DFT results

PtWGe in Pnma, #62; HSE06 (remark: doubtful: the cell's symmetry or starting geometry may have kept it from a lower structure); conventional cell volume 181.1 Å³; number of formula units Z 4
NbTa₂N₃ in R32, #155; r2SCAN; conventional cell volume (hexagonal axes) 194.9 Å³; number of atoms in the cell 18
α-InCuSe₂; PET-MAD-S 1.6+D3(BJ) (machine-learned potential); conventional cell volume 386.5 Å³; number of atoms in the cell 16
NbTi₈ in C2/m, #12; r2SCAN; conventional cell volume 314.6 Å³; number of atoms in the cell 18; volume per atom 17.48 Å³
Al₂₀V₂U in Fd3̄m, #227; r2SCAN; conventional cell volume (Z = 8) 2968 Å³
TiZr₅N₆ in C2/m, #12; MACE-MPA-0 (machine-learned potential); conventional cell volume (24 atoms) 284.8 Å³
cubic Ag2O in Pn-3m; revPBE; conventional cell volume (6 atoms) 117.2 Å³
TiZrBa₂Se₆ in P3̄m1, #164; PBEsol; conventional cell volume 259.2 Å³; number of formula units Z 1
MnP-type MoAs; PET-MAD-S 1.6 (machine-learned potential); conventional cell volume 130.9 Å³; number of formula units Z 4; volume per atom 16.36 Å³
Sc₁₂CsTe₁₅ in P6̄2m, #189; r2SCAN+rVV10; conventional cell volume 875.8 Å³; number of atoms in the cell 28
C2H4B2O2 in C2/c; r2SCAN+rVV10; conventional cell volume (Z = 4) 455.6 Å³
HgTe in Cm, #8; r2SCAN; conventional cell volume (Z = 6) 427.4 Å³
HfZr4N5 in I4/m; r2SCAN; conventional cell volume 239.4 Å³; number of atoms in the cell 20
Ta₄NbTiC₆ in C2/m, #12; HSE12; conventional cell volume (24 atoms) 259.6 Å³
α-ThSi₂; r2SCAN; conventional cell volume 246.2 Å³; number of atoms in the cell 12
Mg₁₁Sr in I4₁/amd, #141; r2SCAN; conventional cell volume 1219 Å³; number of atoms in the cell 48; volume per atom 25.40 Å³
Pt₆B in C2/c, #15; r2SCAN; conventional cell volume (28 atoms) 402.4 Å³
CuLi₃SbO₅ in P1̄, #2; r2SCAN; conventional cell volume (Z = 2) 191.0 Å³; volume per atom 9.550 Å³
IrCu3 in P63/mmc; SevenNet-l3i5 (machine-learned potential); conventional cell volume (Z = 2) 102.7 Å³
ZrHfCN in R3m, #160; PBEsol; conventional cell volume (hexagonal axes, Z = 3) 144.5 Å³
Mo₇W in P2/m, #10; MACE-MPA-0 (machine-learned potential); conventional cell volume 125.7 Å³; number of formula units Z 1
hexagonal Ge₂Sb₂Te₅; optB86b-vdW; conventional cell volume 270.3 Å³; number of atoms in the cell 9
Ag₂Pd₅Nb in Fmmm, #69; PBEsol; conventional cell volume (32 atoms) 489.1 Å³; volume per atom 15.28 Å³
C16H8O10V2 in I4122; r2SCAN+rVV10; conventional cell volume (Z = 4) 2756 Å³; volume per atom 19.14 Å³
α-UO₃ in P3̄m1, #164; r2SCAN+U; conventional cell volume 51.32 Å³; number of atoms in the cell 4
GeSi₂ in P3̄m1, #164; PET-OMat-S (machine-learned potential); conventional cell volume (Z = 2) 128.3 Å³
Zr₄Ca₃SrO₁₂ in P4̄2m, #111; MACE-MPA-0+D3(BJ) (machine-learned potential); conventional cell volume 272.0 Å³; number of formula units Z 1
YAgKCl₅ in C2/c, #15; r2SCAN+rVV10; conventional cell volume 912.0 Å³; number of formula units Z 4
GeSO₄ in Pnma, #62; HSE06; conventional cell volume 362.4 Å³; number of atoms in the cell 24
SnIn₄Zr₂Mg in I4/mmm, #139; r2SCAN; conventional cell volume (Z = 2) 355.5 Å³; volume per atom 22.22 Å³
ZnSc₂Mg in P4/mmm, #123; r2SCAN; conventional cell volume 83.70 Å³; number of formula units Z 1
Ga₃Pt₄TaCa₂ in P4̄m2, #115; r2SCAN; conventional cell volume (Z = 1) 188.9 Å³; volume per atom 18.89 Å³